Calculated properties

When CaBiAsO6 (P312) is calculated with DFT (PBEsol), the static dielectric constant κ is 12.0. We ran r2SCAN meta-GGA on monoclinic GaAl3N4 (No. 8) and found that its static dielectric constant κ is 8.6. We ran r²SCAN+D3(BJ) on orthorhombic Li2SiS3 (No. 36) and found that its static dielectric constant κ is 6.5. When α-BiBr is calculated with r²SCAN and r²SCAN+rVV10, the static dielectric constant κ is 19.1.